{"formula": "monoclinic Pb₂As₃O₆Br", "sg": "P2₁/m", "xc": "DFT-r2SCAN", "bulk-to-shear modulus ratio": 2.12, "longitudinal acoustic velocity [km s⁻¹]": 2.81, "transverse speed of sound [km s⁻¹]": 1.51, "mean sound speed [km s⁻¹]": 1.69, "Debye temp. [K]": 188, "lower limit of lattice thermal conductivity [W/m-K]": 0.45}
{"formula": "V4MoCr5", "sg": "P4/mmm", "xc": "DFT-r2SCAN", "remark": "metallic, and in good metals electrons carry most of the heat", "bulk-to-shear modulus ratio": 2.16, "longitudinal acoustic velocity [km s⁻¹]": 5.76, "transverse speed of sound [km s⁻¹]": 3.08, "mean sound speed [km s⁻¹]": 3.44, "Debye temp. [K]": 437, "lower limit of lattice thermal conductivity [W/m-K]": 1.2}